Simulation summary

DFT-r2SCAN run on cubic cobalt disulphide (Pa-3) finished: net moment per formula unit = 1.00 μB
r2SCAN+rVV10 run on rhombohedral Pu3CeNa3S8 (R-3m) finished: magnetic moment = 15.0 μB per formula unit
SCAN+rVV10 run on UPtAs2 (P4/nmm) (remark: another spin order may be lower) finished: net moment = 1.41 μB/formula unit
r2SCAN+rVV10 run on Ag3ZrTe4 (P-43m) finished: net magnetic moment = 0.00 μB/formula unit
vdW-DF3-opt2 run on rhombohedral NaRbO (R-3m) finished: total moment μ_tot = 0.00 μB per formula unit
DFT-r2SCAN run on tetragonal HfMgLi (P4/nmm) finished: magnetic moment per formula unit = 0.00 μB
DFT-r2SCAN run on monoclinic Ga3CuYb (C2/m) finished: magnetic moment = 0.00 μB/formula unit
DFT-PBEsol run on orthorhombic PdRuSi2 (Pmma) finished: net moment = 0.00 μB/formula unit
DFT-r2SCAN run on tetragonal Nb2ZrB2 (P4/mbm) finished: net moment = 0.00 μB/formula unit
DFT-PBEsol run on rhombohedral Ti4KAs5 (R-3m) finished: total spin moment = 0.00 μB per formula unit
optB86b-vdW run on orthorhombic Al3LiCsSbTe4 (Pmm2) finished: magnetic moment per formula unit = 0.00 μB
DFT-PBE run on tetragonal ZnAuNa (P4/nmm) finished: magnetic moment per formula unit = 0.00 μB
DFT-r2SCAN run on Zr2SiTeSe (P4/nmm) finished: magnetic moment = 0.00 μB/formula unit
DFT-r2SCAN run on rhombohedral Ag4NaF5 (R-3m) finished: magnetic moment = 0.00 μB/formula unit
DFT-r2SCAN run on Na3AsS4 (I-43m) finished: magnetic moment = 0.00 μB per formula unit
MS0 run on WV2S2Se4 (Cm) (remark: another spin order may be lower) finished: total magnetization per formula unit = 1.73 μ_B
r2SCANh run on triclinic GaSiS3 (P1) finished: total magnetic moment = 0.00 μB per formula unit
DFT-HSE06 run on monoclinic PtRuCa2O6 (C2/m) (remark: other calculations of this phase find no net moment) finished: magnetic moment = 2.0 μB/formula unit
r2SCAN+rVV10 run on monoclinic Be4ZnTe5 (C2) finished: total spin moment = 0.00 μB/formula unit
DFT-HSE06 run on LiCuZnSiS4 (P-421m) finished: magnetic moment per formula unit = 0.00 μB
DFT-PBE run on cubic manganese gallium nitride (Pm-3m) finished: magnetic moment = 2.96 μB per formula unit
DFT-r2SCAN run on rhombohedral RhSr4O6 (R-3c) finished: magnetic moment = 1.00 μB per formula unit
DFT-r2SCAN run on Au2TlSb (P-6m2) finished: net moment = 0.00 μB/formula unit
optB86b-vdW run on bunsenite (nickelous oxide) (remark: in its own antiferromagnetic order) finished: total magnetization per formula unit = 0.00 μ_B